Computed values

Q: What does BSE on r2SCAN give for (SF3)(BF4) (R3)?
A: The X-ray linear dichroism (XLD) at the sulfur K edge is 2.15 Mb and the E_CBM − E_peak for the first S K-edge XANES peak (BSE) is 7.8 eV.